r2SCAN run on In3Ge2 (P-3m1, no. 164) finished: cell volume (Z = 2) = 265.6 Å³, volume per atom = 26.56 Å³
PBE run on Zn6YNaP5 (I4mm, no. 107) finished: unit cell volume (26 atoms) = 487.7 Å³